At the PBEsol level, Ca$_{2}$CuAgNiO$_{2}$S$_{2}$ (I$\bar{4}$m2) shows a unit cell volume of 259.6 Å³ and a number of formula units Z of 2.
According to revPBE, BaMnO$_{3}$ (P6$_{3}$mc) has a conventional cell volume (Z = 2) of 143.7 Å³.
At the WC level, H2TaNbO6 (R-3) shows a cell volume (hexagonal axes) of 266.8 Å³, a number of formula units Z of 3 and a volume per atom of 8.892 Å³.
At the rigid-ion Morse (force field) level, ZnNi$_{3}$O$_{4}$ (R$\bar{3}$m) shows a unit cell volume (hexagonal axes) of 219.8 Å³ and a number of atoms in the cell of 24.
At the r2SCAN level, LiNb$_{2}$CO$_{2}$ (P$\bar{3}$m1) shows a cell volume (6 atoms) of 62.88 Å³.
According to r2SCAN, Fe3RhIr (Cmcm) has a unit-cell volume (20 atoms) of 263.6 Å³.
At the PBEsol level, Heusler ScAg$_{2}$In shows a conventional cell volume of 297.9 Å³ and a number of atoms in the cell of 16.
According to r2SCAN+rVV10, Bi2MgS4 (Fd-3m) has a volume of the conventional unit cell (56 atoms) of 1448 Å³.
According to PBEsol, In$_{2}$Ga$_{2}$TiN$_{5}$ (R3m) has a cell volume (hexagonal axes) of 394.3 Å³, a number of formula units Z of 3 and a volume per atom of 13.14 Å³.
According to AM05, MnSiO$_{3}$ clinopyroxene has a unit cell volume (40 atoms) of 473.2 Å³.
According to r2SCAN, Mo$_{3}$Sb$_{2}$O$_{12}$ (Pbcn) has a unit cell volume (Z = 4) of 1211 Å³.
According to PBE, HfTaC$_{2}$ (P2/m) has a unit cell volume of 141.8 Å³ and a number of formula units Z of 3.
At the PBEsol level, Ba$_{3}$Pd$_{2}$Ga$_{2}$ (Immm) shows a volume of the conventional unit cell of 403.0 Å³ and a number of formula units Z of 2.
At the PET-MAD-S 1.6 (machine-learned potential) level, Mo$_{2}$CuAl$_{5}$ (P4/mmm) shows a unit cell volume of 115.9 Å³ and a number of atoms in the cell of 8.
At the HSE06 level, Mn6GaGe (P4/mmm) (remark: doubtful) shows a unit cell volume (Z = 1) of 130.4 Å³.
At the r2SCAN level, Sr$_{24}$Ca$_{7}$PdO$_{32}$ (R3m) shows a unit cell volume (hexagonal axes, Z = 3) of 3141 Å³ and a volume per atom of 16.36 Å³.
According to PET-MAD-S 1.6+D3(BJ) (machine-learned potential), ordered BaTe$_{0.75}$S$_{0.25}$ (Pm$\bar{3}$m) has a unit-cell volume (8 atoms) of 323.3 Å³.
At the PBE level, Mn$_{2}$Fe$_{2}$Ni$_{3}$Pt$_{9}$ (I4/mmm) shows a volume of the unit cell (32 atoms) of 454.3 Å³ and a volume per atom of 14.20 Å³.
According to HSE06, AuRhSe$_{2}$ (P6$_{3}$/mmc) has a volume of the conventional unit cell of 175.1 Å³, a number of formula units Z of 2 and a volume per atom of 21.89 Å³.
At the PBE level, LiBaBiS3 (Cmcm) shows a cell volume V (Z = 4) of 600.2 Å³.
According to BEEF-vdW, BaRhZn$_{2}$ (R$\bar{3}$m) has a volume of the conventional unit cell (hexagonal axes) of 293.8 Å³ and a number of atoms in the cell of 12.
According to r2SCAN, WZr2TiN2 (Amm2) has a unit cell volume (12 atoms) of 168.7 Å³ and a volume per atom of 14.06 Å³.
According to r2SCAN+U+rVV10, CoSnNbO$_{6}$ (P321) has a conventional cell volume (27 atoms) of 286.7 Å³.
At the revPBE+D3(BJ) level, ZnF$_{2}$ (Fm$\bar{3}$m) shows a cell volume V (12 atoms) of 130.7 Å³ and a volume per atom of 10.89 Å³.
According to r2SCAN, BiScS$_{3}$ (R3c) has a volume of the conventional unit cell (hexagonal axes, 30 atoms) of 720.3 Å³.
According to PBE+D3(BJ), alpha-SnO (P4/nmm) has a unit-cell volume of 69.23 Å³ and a number of atoms in the cell of 4.
According to LDA, AgCu$_{3}$ (Pmmm) has a cell volume of 48.91 Å³ and a number of atoms in the cell of 4.
At the vdW-DF2 level, InGeS (R$\bar{3}$m) shows a unit cell volume (hexagonal axes) of 517.8 Å³ and a number of atoms in the cell of 18.
At the PBEsol level, Cd$_{2}$InSbO$_{6}$ (R3) shows a volume of the conventional unit cell (hexagonal axes, 30 atoms) of 378.1 Å³.
According to LDA, Zr$_{3}$Zn (Pm$\bar{3}$n) has a unit-cell volume of 153.6 Å³ and a number of atoms in the cell of 8.
At the PBE level, δ-AuSn (P6$_{3}$/mmc) shows a conventional cell volume of 95.56 Å³ and a number of atoms in the cell of 4.
At the SCAN level, Cd$_{4}$SeS$_{3}$ (P$\bar{4}$3m) shows a cell volume of 207.7 Å³ and a number of formula units Z of 1.